DFT results

Crystal	Symmetry	Method	Result
Rh12Ir3Pt	P4/mmm	r2SCAN	unit cell volume 222.4 Å³; number of atoms in the cell 16; volume per atom 13.90 Å³
CaPb3Te2Br4	Pm	r²SCAN+rVV10	unit cell volume (10 atoms) 343.2 Å³